Calculated properties

## Hf4Pd7Ga6 (Im-3m)
r2SCAN results
D(E<sub>F</sub>): 0.48 per eV per atom

## HfNiIr (Cmcm)
r2SCAN results
D(E<sub>F</sub>): 0.56 per eV per atom

## Y3Rh5Ga2 (P4/mbm)
r2SCAN results
D(E<sub>F</sub>): 0.46 per eV per atom

## GaIn<sub>2</sub>Sc<sub>9</sub> (P4/mmm)
r2SCAN results
D(E<sub>F</sub>): 0.62 per eV per atom